Computed values

formula	space group	functional	magnetic moment [μB/formula unit]
BaCo$_{3}$La$_{2}$O$_{9}$	#147	r2SCAN+U	5.00